Simulation summary

We ran r²SCAN on Heusler Ru2MnSb and found that its E_hull is 0.0 meV/atom, its crystal binding energy relative to isolated atoms is 4.83 eV atom⁻¹, its Fermi-level density of states is 0.41 per eV per atom, its γ_bare is 3.88 mJ/(mol K²), its mass density is 10.51 g/cm³ and its SOC-corrected formation energy is -0.234 eV atom⁻¹. When Sc3IrGa5 [Amm2] is calculated with r²SCAN, the E_hull is 71 meV/atom, the crystal binding energy relative to isolated atoms is 4.45 eV atom⁻¹, the Fermi-level density of states is 0.33 per eV per atom, the γ_bare is 6.93 mJ/(mol K²), the mass density is 7.16 g/cm³ and the SOC-corrected formation energy is -0.738 eV atom⁻¹. We ran r²SCAN on Nb5CuSn3 [P63/mcm] and found that its E_hull is 3 meV/atom, its crystal binding energy relative to isolated atoms is 5.27 eV atom⁻¹, its Fermi-level density of states is 0.50 per eV per atom, its γ_bare is 10.62 mJ/(mol K²), its mass density is 8.90 g/cm³ and its SOC-corrected formation energy is -0.177 eV atom⁻¹. When hexagonal C40 titanium disilicide (TiSi2) is calculated with r²SCAN, the E_hull is 38 meV/atom, the crystal binding energy relative to isolated atoms is 5.18 eV atom⁻¹, the Fermi-level density of states is 0.39 per eV per atom, the γ_bare is 2.76 mJ/(mol K²) and the mass density is 4.12 g/cm³. Measurements on TiSi2 (Fddd) find a density of 4.07 g/cm³. Measurements on TiSi2 (face-centred orthorhombic, Fddd) find a Sommerfeld coefficient of 3.36 mJ/(mol K²) (single crystal, low-temperature heat capacity). We ran r²SCAN on Mg3Ag4Ga [R-3m] and found that its E_hull is 8 meV/atom, its crystal binding energy relative to isolated atoms is 2.59 eV atom⁻¹, its Fermi-level density of states is 0.24 per eV per atom, its γ_bare is 4.48 mJ/(mol K²) and its mass density is 6.82 g/cm³. We ran r²SCAN on Sc2Rh4Pt2B [I4/mmm] and found that its E_hull is 0.0 meV/atom, its crystal binding energy relative to isolated atoms is 6.20 eV atom⁻¹, its Fermi-level density of states is 0.72 per eV per atom, its γ_bare is 15.21 mJ/(mol K²), its mass density is 11.61 g/cm³ and its SOC-corrected formation energy is -0.922 eV atom⁻¹. We ran r²SCAN on Mg3Rh3Bi [R-3m] and found that its E_hull is 41 meV/atom, its crystal binding energy relative to isolated atoms is 3.81 eV atom⁻¹, its Fermi-level density of states is 0.49 per eV per atom, its γ_bare is 8.12 mJ/(mol K²), its mass density is 7.92 g/cm³ and its SOC-corrected formation energy is -0.398 eV atom⁻¹. We ran r²SCAN on Mg13Fe [C2/m] and found that its E_hull is 72 meV/atom, its crystal binding energy relative to isolated atoms is 1.85 eV atom⁻¹, its Fermi-level density of states is 0.40 per eV per atom, its γ_bare is 13.2 mJ/(mol K²) and its mass density is 2.03 g/cm³. When BaAc2Tl3 [P4/mmm] is calculated with r²SCAN, the E_hull is 23 meV/atom, the crystal binding energy relative to isolated atoms is 3.05 eV atom⁻¹, the Fermi-level density of states is 0.74 per eV per atom, the γ_bare is 10.56 mJ/(mol K²), the mass density is 9.15 g/cm³ and the SOC-corrected formation energy is -0.546 eV atom⁻¹. We ran r²SCAN on CsK4Cu3F12 [Im-3] and found that its E_hull is 107 meV/atom, its crystal binding energy relative to isolated atoms is 3.70 eV atom⁻¹, its Fermi-level density of states is 0.75 per eV per atom, its γ_bare is 35.4 mJ/(mol K²) and its mass density is 3.33 g/cm³. We ran r²SCAN on Sn2P3O10 [P2_1/m] and found that its E_hull is 103 meV/atom, its crystal binding energy relative to isolated atoms is 5.04 eV atom⁻¹, its Fermi-level density of states is 0.12 per eV per atom, its γ_bare is 4.3 mJ/(mol K²), its mass density is 3.80 g/cm³ and its SOC-corrected formation energy is -2.035 eV atom⁻¹. We ran r²SCAN on Ti4SiB [P4/mcc] and found that its E_hull is 104 meV/atom, its crystal binding energy relative to isolated atoms is 5.50 eV atom⁻¹, its Fermi-level density of states is 0.83 per eV per atom, its γ_bare is 11.76 mJ/(mol K²) and its mass density is 4.54 g/cm³. When SrLa5Bi6 [C2/m] is calculated with r²SCAN+rVV10, the E_hull is 32 meV/atom, the crystal binding energy relative to isolated atoms is 4.42 eV atom⁻¹, the Fermi-level density of states is 0.39 per eV per atom, the γ_bare is 11.2 mJ/(mol K²), the mass density is 7.67 g/cm³ and the SOC-corrected formation energy is -1.242 eV atom⁻¹. We ran r²SCAN on Ni12Zn3Al [P4/mmm] and found that its E_hull is 17 meV/atom, its crystal binding energy relative to isolated atoms is 4.17 eV atom⁻¹, its Fermi-level density of states is 0.63 per eV per atom, its γ_bare is 23.7 mJ/(mol K²) and its mass density is 8.75 g/cm³. When Cu2AgAu6 [C2/m] is calculated with r²SCAN, the E_hull is 38 meV/atom, the crystal binding energy relative to isolated atoms is 3.48 eV atom⁻¹, the Fermi-level density of states is 0.27 per eV per atom, the γ_bare is 5.67 mJ/(mol K²), the mass density is 16.05 g/cm³ and the SOC-corrected formation energy is -0.022 eV atom⁻¹. We ran r²SCAN on ZnGe12Si16P3 [P1] and found that its E_hull is 80 meV/atom, its crystal binding energy relative to isolated atoms is 4.13 eV atom⁻¹, its Fermi-level density of states is 0.15 per eV per atom, its γ_bare is 11.2 mJ/(mol K²) and its mass density is 3.68 g/cm³. We ran r²SCAN on YIn5 [Cmmm] and found that its E_hull is 76 meV/atom, its crystal binding energy relative to isolated atoms is 2.96 eV atom⁻¹, its Fermi-level density of states is 0.47 per eV per atom, its γ_bare is 6.72 mJ/(mol K²) and its mass density is 7.30 g/cm³. When Ni7IrZn4 [P-1] is calculated with r²SCAN, the E_hull is 39 meV/atom, the crystal binding energy relative to isolated atoms is 3.93 eV atom⁻¹, the Fermi-level density of states is 0.75 per eV per atom, the γ_bare is 21.2 mJ/(mol K²), the mass density is 10.37 g/cm³ and the SOC-corrected formation energy is -0.137 eV atom⁻¹. We ran r²SCAN on Cu3AuAl2 [I41/amd] and found that its E_hull is 31 meV/atom, its crystal binding energy relative to isolated atoms is 3.96 eV atom⁻¹, its Fermi-level density of states is 0.19 per eV per atom, its γ_bare is 2.70 mJ/(mol K²), its mass density is 9.11 g/cm³ and its SOC-corrected formation energy is -0.254 eV atom⁻¹. We ran r²SCAN on Pd2CuIn3 [P4/mmm] and found that its E_hull is 110 meV/atom, its crystal binding energy relative to isolated atoms is 3.57 eV atom⁻¹, its Fermi-level density of states is 0.31 per eV per atom, its γ_bare is 4.38 mJ/(mol K²) and its mass density is 9.98 g/cm³. We ran r²SCAN on Ca2Pt4AgGa3 [P-4m2] and found that its E_hull is 53 meV/atom, its crystal binding energy relative to isolated atoms is 4.66 eV atom⁻¹, its Fermi-level density of states is 0.35 per eV per atom, its γ_bare is 8.2 mJ/(mol K²), its mass density is 10.36 g/cm³ and its SOC-corrected formation energy is -0.799 eV atom⁻¹. When Mg14MnAl [P-6m2] is calculated with r²SCAN, the E_hull is 68 meV/atom, the crystal binding energy relative to isolated atoms is 1.90 eV atom⁻¹, the Fermi-level density of states is 0.36 per eV per atom, the γ_bare is 13.8 mJ/(mol K²) and the mass density is 2.04 g/cm³. We ran r²SCAN on La2Ni3Ga5 [Ibam] and found that its E_hull is 18 meV/atom, its crystal binding energy relative to isolated atoms is 4.22 eV atom⁻¹, its Fermi-level density of states is 0.47 per eV per atom, its γ_bare is 11.1 mJ/(mol K²) and its mass density is 7.48 g/cm³. We ran r²SCAN on Nb6MoRh [I4/mmm] and found that its E_hull is 26 meV/atom, its crystal binding energy relative to isolated atoms is 6.38 eV atom⁻¹, its Fermi-level density of states is 0.63 per eV per atom, its γ_bare is 11.92 mJ/(mol K²) and its mass density is 9.17 g/cm³. We ran r²SCAN on Ca2Rh4GeP3 [P-4m2] and found that its E_hull is 83 meV/atom, its crystal binding energy relative to isolated atoms is 4.96 eV atom⁻¹, its Fermi-level density of states is 0.37 per eV per atom, its γ_bare is 8.7 mJ/(mol K²) and its mass density is 6.68 g/cm³. When PdAg2Zn3 [P4/mmm] is calculated with r²SCAN, the E_hull is 37 meV/atom, the crystal binding energy relative to isolated atoms is 2.59 eV atom⁻¹, the Fermi-level density of states is 0.29 per eV per atom, the γ_bare is 4.08 mJ/(mol K²) and the mass density is 9.55 g/cm³. We ran r²SCAN on thorium dodecaboride (ThB12) [Fm-3m] and found that its E_hull is 27 meV/atom, its crystal binding energy relative to isolated atoms is 6.43 eV atom⁻¹, its Fermi-level density of states is 0.12 per eV per atom, its γ_bare is 3.6 mJ/(mol K²), its mass density is 5.48 g/cm³ and its SOC-corrected formation energy is -0.256 eV atom⁻¹. We ran r²SCAN on FeNi2 [C2/m] and found that its E_hull is 62 meV/atom, its crystal binding energy relative to isolated atoms is 4.72 eV atom⁻¹, its Fermi-level density of states is 0.82 per eV per atom, its γ_bare is 5.76 mJ/(mol K²) and its mass density is 8.72 g/cm³. In the lab, FeNi2 (awaruite, Pm-3m) shows a density of 8.1 g/cm³ (natural mineral, specific gravity, minor Co, S and SiO2). We ran r²SCAN on Y2FeSi2 [Immm] and found that its E_hull is 65 meV/atom, its crystal binding energy relative to isolated atoms is 5.10 eV atom⁻¹, its Fermi-level density of states is 0.46 per eV per atom, its γ_bare is 5.40 mJ/(mol K²) and its mass density is 4.90 g/cm³. We ran r²SCAN on Tl2Ba2Ca3Cu4O12 [I4/mmm] and found that its E_hull is 5 meV/atom, its crystal binding energy relative to isolated atoms is 4.60 eV atom⁻¹, its Fermi-level density of states is 0.09 per eV per atom, its γ_bare is 4.8 mJ/(mol K²), its mass density is 6.60 g/cm³ and its SOC-corrected formation energy is -1.806 eV atom⁻¹. When AgIn3Ga [Cmce] is calculated with r²SCAN, the E_hull is 75 meV/atom, the crystal binding energy relative to isolated atoms is 2.55 eV atom⁻¹, the Fermi-level density of states is 0.38 per eV per atom, the γ_bare is 4.45 mJ/(mol K²) and the mass density is 7.52 g/cm³. We ran r²SCAN on ScZrBi [P4/nmm] and found that its E_hull is 4 meV/atom, its crystal binding energy relative to isolated atoms is 4.58 eV atom⁻¹, its Fermi-level density of states is 0.87 per eV per atom, its γ_bare is 6.15 mJ/(mol K²), its mass density is 7.82 g/cm³ and its SOC-corrected formation energy is -0.550 eV atom⁻¹.